SSeV in P3m1 was studied in DFT-LDA, where its net magnetic moment equals 0.59 μB/formula unit.